Calculated properties

- GdH2I4Y (P-6m2): r2SCAN+rVV10 dE_g/dP -25.7 meV/GPa, computed volume deformation potential of the band gap aV 0.60 eV, computed direct-gap volume deformation potential aV 0.53 eV, logarithmic volume derivative of the magnetic moment 0.00, bulk modulus 23.1 GPa
- H2LiPSe2 (C2/m): the RPA on parting layers (on PBEsol's orbitals, with r2SCAN+D4's spacing and relaxation) exfoliation energy in the random phase approximation 12.5 meV/Å²